Computed values

Mg4TiN4 (No. 2), Tm_Mg, 2i site at (0.25, 0.74, 0.5), under the growth conditions most favorable for the defect by r2SCAN with HSE06 band edges (remark: further charges may be stable) → formation energy in the +1 charge state with the Fermi level at the valence band maximum -1.47 eV, formation energy in the 0 charge state with the Fermi level at the valence band maximum 1.19 eV